According to DFT-LDA, MnZnS$_2$ in Cm, monoclinic has a M$_{tot}$ per f.u. of 0.00 Bohr magnetons.